- α1-Cr$_2$P$_2$O$_7$: r²SCAN+U electron effective mass along [010] 12 m0
- Sr5P4 (Cmce): r²SCAN+rVV10 effective electron mass in the c direction 0.72 m0, electron effective mass along [010] 0.90 m0, electron m* (∥ a) 9.9 m0
- C$_{10}$H$_{17}$NO$_3$ (P2$_1$): r²SCAN+rVV10 effective electron mass at 24° to the [10$\bar{1}$] direction 0.98 m0, electron effective mass along [010] 1.0 m0, effective electron mass at 13° to the [101] direction 1.5 m0
- LiInSnF6 (P-31c, #163): r²SCAN electron mass m* in the basal (ab) plane 0.69 m0, effective electron mass in the c direction 0.57 m0
- Ag$_2$ZnCoF$_6$ (P2$_1$/c): r²SCAN+U m$_e$* (2° from [100]) 0.45 m0, electron effective mass perpendicular to that direction 0.46 m0
- Re$_3$S$_4$Br (P2$_1$/c): r²SCAN electron effective mass along a direction 31° from the reciprocal axis c* 1.4 m0, electron effective mass along [010] 2.5 m0, m$_e$* (31° from [100]) 6.8 m0
- Li$_2$ScBr$_5$ (Cm): r²SCAN+rVV10 effective electron mass at 11° to the [10$\bar{1}$] direction 3.5 m0, effective electron mass at 20° to the [101] direction 5.5 m0, electron effective mass along [010] 20 m0
- Sr$_2$YAgSe$_4$ (P2/m): r²SCAN+rVV10 electron effective mass along [010] 0.29 m0, conduction-band effective mass along the [101] axis 0.35 m0, conduction-band effective mass along the [10$\bar{1}$] axis 7.1 m0
- Cs$_2$NaCrO$_4$ (P2$_1$): r²SCAN+U electron effective mass along [010] 13 m0, electron mass in a direction 3° away from the perpendicular to the b–c plane 14 m0, m$_e$* (3° from [001]) 22 m0
- Rb$_5$PaO$_5$ (C2/c): r²SCAN electron effective mass along [010] 0.62 m0, m$_e$* (15° from [100]) 0.88 m0, electron effective mass along a direction 15° from the reciprocal axis c* 0.98 m0
- Cs$_4$ZnSb$_2$ (R$\bar{3}$m): r²SCAN+rVV10 electron mass m* in the basal (ab) plane 0.33 m0, effective electron mass in the c direction 0.27 m0
- C32H36Al2Cl2CrN2S2 (P-1): r²SCAN+rVV10 effective electron mass at 13° to the [01$\bar{1}$] direction 21 m0, effective electron mass at 13° to the [011] direction 41 m0
- Cs$_4$YNp$_3$S$_8$ (R$\bar{3}$m): r²SCAN+rVV10 electron mass m* in the basal (ab) plane 0.39 m0, effective electron mass in the c direction 0.64 m0
- KAuH$_2$F$_8$ (C2/m): r²SCAN electron effective mass along [010] 5.1 m0, electron m* (∥ a) 8.1 m0
- Rb$_2$Sm$_2$PaTe$_6$ (C2/m): r²SCAN+rVV10 m$_e$* (2° from [100]) 1.6 m0, electron effective mass along [010] 1.8 m0, electron effective mass along a direction 2° from the reciprocal axis c* 3.5 m0
- RbNa$_2$BS$_3$ (Pmmn): r²SCAN+rVV10 electron m* (∥ a) 0.79 m0, effective electron mass in the c direction 3.1 m0, electron effective mass along [010] 5.7 m0
- monoclinic Li$_2$V$_2$(PO$_4$)$_3$: r²SCAN+U m$_e$* (4° from [100]) 8.3 m0, electron effective mass along a direction 4° from the reciprocal axis c* 38 m0
- H$_2$O (C222$_1$): r²SCAN+rVV10 electron m* (∥ a) 0.56 m0, electron effective mass along [010] 0.56 m0, effective electron mass in the c direction 0.57 m0
- YAg3F6 (R-3c): r²SCAN electron mass m* in the basal (ab) plane 0.64 m0, effective electron mass in the c direction 0.90 m0
- K2Mg3GeAs4 (C222): r²SCAN+rVV10 effective electron mass in the c direction 0.30 m0, electron m* (∥ a) 0.30 m0, electron effective mass along [010] 1.2 m0
- Mn$_3$Cr$_3$Sn$_2$O$_{16}$ (Cm): r²SCAN+U electron effective mass along [010] 8.0 m0, electron mass in a direction 2° away from the perpendicular to the b–c plane 13 m0
- BaBOF3 (P21/c): r²SCAN electron effective mass along [010] 0.49 m0, electron mass in a direction 19° away from the perpendicular to the b–c plane 0.54 m0, m$_e$* (19° from [001]) 0.65 m0
- Cs5P2I (I4/mcm): r²SCAN+rVV10 electron mass m* in the basal (ab) plane 2.0 m0, effective electron mass in the c direction 0.56 m0
- CsKPoO3 (P-3m1): r²SCAN electron mass m* in the basal (ab) plane 1.1 m0, effective electron mass in the c direction 3.3 m0
- CsYZnTe$_3$ (Cmcm): r²SCAN+rVV10 electron m* (∥ a) 0.23 m0, effective electron mass in the c direction 1.2 m0, electron effective mass along [010] 4.9 m0
- CaMgO$_2$ (Pmmn): r²SCAN electron m* (∥ a) 0.59 m0, electron effective mass along [010] 0.69 m0, effective electron mass in the c direction 1.2 m0
- C$_{14}$H$_{14}$N$_2$S$_3$ (P$\bar{1}$): r²SCAN+rVV10 effective electron mass at 3° to the [1$\bar{1}$0] direction 0.68 m0, effective electron mass at 12° to the [11$\bar{1}$] direction 8.2 m0, effective electron mass at 11° to the [101] direction 14 m0
- AgHfO(PO4) (C2/c): r²SCAN electron effective mass along [010] 0.43 m0, m$_e$* (5° from [100]) 0.60 m0, electron effective mass along a direction 5° from the reciprocal axis c* 0.64 m0
- Na2ZrS3 (C2/m): r²SCAN effective electron mass at 12° to the [101] direction 0.64 m0, electron effective mass along [010] 0.75 m0, effective electron mass at 10° to the [10$\bar{1}$] direction 1.4 m0
- PtSeO$_3$ (C2/m): r²SCAN+rVV10 electron effective mass along [010] 0.71 m0, effective electron mass at 7° to the [10$\bar{1}$] direction 1.0 m0, effective electron mass at 6° to the [101] direction 5.2 m0
- C$_{20}$H$_{18}$OS (P2$_1$): r²SCAN+rVV10 m$_e$* (2° from [001]) 2.2 m0, electron mass in a direction 2° away from the perpendicular to the b–c plane 5.8 m0, electron effective mass along [010] 6.8 m0
- K2MoO2S2 (C2/c): r²SCAN+rVV10 effective electron mass in the c direction 0.74 m0, electron effective mass along [010] 1.3 m0